First-principles data

Task: estimate the r2SCAN result for gallium orthoniobate (C2/m).
Answer: heat capacity per unit mass at room temperature 0.494 J/(g K)

Q: What does MGGAC give for V2PdSi2 (P4/mbm) (-2.25% biaxial strain in the (001) plane)?
A: The density of states within about 0.2 eV of the Fermi energy is 0.834 states/eV per atom.

Task: estimate the r²SCAN with HSE06 band edges result for a N-for-S substitution (N_S) in Mg2ZnSe2S (Cmc2_1) (remark: further charges may be stable).
Answer: acceptor ionization energy (0/−) 0.84 eV and (0/−) acceptor level below the conduction band 2.69 eV

Task: estimate the r2SCAN result for Li3Y2PuS6 (C2/m).
Answer: valence band edge splitting ΔEv between spin channels 1.35 eV and conduction band edge splitting ΔEc between spin channels 0.41 eV